vdW-DF-cx predicts that cesium silver antimony chloride double perovskite (Fm-3m) has a cell volume V (Z = 4) of 1195 Å³ and a volume per atom of 29.88 Å³.
SevenNet-l3i5 (machine-learned potential) predicts that SrCaZnN2 (I4mm) has a volume of the unit cell (Z = 2) of 179.7 Å³.
MS1 predicts that Sr2AgCuAs2 (P-6m2) has a unit cell volume (6 atoms) of 143.8 Å³ and a volume per atom of 23.97 Å³.
r²SCAN gives Cu3SiO3 (Pmma) a cell volume V of 155.4 Å³ and a number of formula units Z of 2.
TPSS gives trigonal Se (P3121) a cell volume V (3 atoms) of 83.71 Å³ and a volume per atom of 27.90 Å³.
HSE06 gives CsCu3Se2 (C2) a cell volume of 821.0 Å³, a number of formula units Z of 4 and a volume per atom of 34.21 Å³.
r²SCAN predicts that Nb2SnB (P63/mmc) has a volume of the conventional unit cell of 131.3 Å³ and a number of atoms in the cell of 8.
GGA-PBEsol gives KRbCd2F6 (Fm-3m) a unit cell volume of 686.0 Å³ and a number of formula units Z of 4.